First-principles data

With r2SCAN, Reuss's bound at 300 K, we obtain for TiCoNi2 [Amm2, #38] a r2SCAN Reuss-averaged bulk modulus at 300 K of 192.9 GPa.